Simulation summary

Si4H11Cl3 (P1)
functional: r²SCAN+D4
volume of the unit cell: 293.8 Å³
number of atoms in the cell: 18

TiAs2O6Cl2 (P-3)
functional: SCAN+rVV10
volume of the unit cell (Z = 1): 212.8 Å³
volume per atom: 19.34 Å³